Simulation summary

According to r²SCAN+rVV10, S3 Te1 Tl3 (space group C2/m, #12) has a hull distance of 74 meV/atom, an atomisation energy per atom of 2.93 eV/atom, a total DOS at the Fermi energy of 0.08 per eV per atom, a Sommerfeld parameter γ from the bare DOS at E_F of 1.33 mJ/(mol K²), a density of 6.71 g/cm^3 and an E_form (SOC) of -0.195 eV/atom. At the r2SCAN level, Ca3 Ga2 Zn4 (space group C2/m, #12) shows a hull distance of 21 meV/atom, an atomisation energy per atom of 2.39 eV/atom, a total DOS at the Fermi energy of 0.40 per eV per atom, a Sommerfeld parameter γ from the bare DOS at E_F of 8.46 mJ/(mol K²) and a density of 4.55 g/cm^3. According to r2SCAN, B4 Mn1 U1 (space group Pbam, #55) has a hull distance of 11 meV/atom, an atomisation energy per atom of 6.13 eV/atom, a total DOS at the Fermi energy of 0.32 per eV per atom, a Sommerfeld parameter γ from the bare DOS at E_F of 4.56 mJ/(mol K²), a density of 9.61 g/cm^3 and an E_form (SOC) of -0.576 eV/atom. According to r2SCAN, Pt2 Ru1 Ta1 (space group P4/mmm, #123) has a hull distance of 14 meV/atom, an atomisation energy per atom of 7.04 eV/atom, a total DOS at the Fermi energy of 0.64 per eV per atom, a Sommerfeld parameter γ from the bare DOS at E_F of 6.04 mJ/(mol K²), a density of 18.47 g/cm^3 and an E_form (SOC) of -0.638 eV/atom. According to r2SCAN, Pd2 Pt5 Rh5 (space group C2/m, #12) has a hull distance of 33 meV/atom, an atomisation energy per atom of 5.31 eV/atom, a total DOS at the Fermi energy of 1.38 per eV per atom, a Sommerfeld parameter γ from the bare DOS at E_F of 39.0 mJ/(mol K²), a density of 16.06 g/cm^3 and an E_form (SOC) of -0.001 eV/atom. At the r2SCAN level, Ir2 La5 Pt1 (space group Cmcm, #63) shows a hull distance of 71 meV/atom, an atomisation energy per atom of 5.71 eV/atom, a total DOS at the Fermi energy of 0.64 per eV per atom, a Sommerfeld parameter γ from the bare DOS at E_F of 12.00 mJ/(mol K²), a density of 7.69 g/cm^3 and an E_form (SOC) of -0.728 eV/atom. According to r2SCAN, CaPt2AlSn (space group P4/nmm) has a hull distance of 119 meV/atom, an atomisation energy per atom of 4.98 eV/atom, a total DOS at the Fermi energy of 0.53 per eV per atom, a Sommerfeld parameter γ from the bare DOS at E_F of 6.25 mJ/(mol K²), a density of 9.45 g/cm^3 and an E_form (SOC) of -0.903 eV/atom. At the r2SCAN level, Ga1 Nb1 Pd1 (space group I4mm, #107) shows a hull distance of 52 meV/atom, an atomisation energy per atom of 4.93 eV/atom, a total DOS at the Fermi energy of 0.40 per eV per atom, a Sommerfeld parameter γ from the bare DOS at E_F of 2.82 mJ/(mol K²) and a density of 9.61 g/cm^3. According to r2SCAN, N8 Sr4 Th3 U1 (space group R-3m, #166) has a hull distance of 9 meV/atom, an atomisation energy per atom of 5.80 eV/atom, a total DOS at the Fermi energy of 0.32 per eV per atom, a Sommerfeld parameter γ from the bare DOS at E_F of 12.0 mJ/(mol K²), a density of 8.18 g/cm^3 and an E_form (SOC) of -1.509 eV/atom. According to r2SCAN, Ta4AlSi (space group I422) has a hull distance of 45 meV/atom, an atomisation energy per atom of 7.10 eV/atom, a total DOS at the Fermi energy of 0.57 per eV per atom, a Sommerfeld parameter γ from the bare DOS at E_F of 8.10 mJ/(mol K²), a density of 13.05 g/cm^3 and an E_form (SOC) of -0.441 eV/atom. At the r2SCAN level, Ba2Cu3P4 (space group Ibam) shows a hull distance of 0.0 meV/atom, an atomisation energy per atom of 3.99 eV/atom, a total DOS at the Fermi energy of 0.28 per eV per atom, a Sommerfeld parameter γ from the bare DOS at E_F of 6.03 mJ/(mol K²) and a density of 5.47 g/cm^3. According to r2SCAN, Fe1 Ge1 Rh1 (space group P4/nmm, #129) has a hull distance of 36 meV/atom, an atomisation energy per atom of 5.00 eV/atom, a total DOS at the Fermi energy of 0.27 per eV per atom, a Sommerfeld parameter γ from the bare DOS at E_F of 1.92 mJ/(mol K²) and a density of 9.43 g/cm^3.